Computed values

Cu2SiSe3 (Imm2); r²SCAN; unit cell volume 248.2 Å³; number of atoms in the cell 12
MgZnTi$_{2}$O$_{6}$ (R3); r²SCAN; unit cell volume (hexagonal axes) 308.1 Å³; number of formula units Z 3
NbRuNiCu (Pmmm); r²SCAN; unit-cell volume (4 atoms) 52.90 Å³
tungsten digermanide (I4/mmm); LDA; conventional cell volume (Z = 2) 87.65 Å³